Simulation summary

Crystal, Space group, System, Method, Result
C9H16B9NO, P-1, -, r2SCAN+rVV10, average volume per atom 9 Å³/atom
L12 FePt3, Pm-3m, -, r2SCAN+DMFT at 600 K with a fixed double counting, "smaller of the magnetic-ion shares of the valence and conduction band edge states in DMFT, taken as 0 when no gap exists or a wide band sets it 0.00 %; mean long-time local moment on iron in dynamical mean-field theory 2.86 μB"
Mg3InAl, No. 62, -, DFT-r2SCAN, per-atom electron population of the occupied In(5s) states 1.6; centroid of the occupied In 5s PDOS (EF = 0) -5.65 eV; per-atom electron population of the occupied In(5p) states 3.2; centroid of the occupied In 5p PDOS (EF = 0) -2.78 eV; per-atom electron population of the occupied Al(3p) states 2.8; centroid of the occupied Al 3p PDOS (EF = 0) -3.11 eV
Rb4H4Te2O10·10H2O, No. 2, electrons, r2SCAN with spin–orbit coupling, (PF/τ)_max (300 K) 3.5 ×10¹⁰ W/(m K² s); (PF/τ)_max (600 K) 8.3 ×10¹⁰ W/(m K² s); (PF/τ)_max (900 K) 12 ×10¹⁰ W/(m K² s)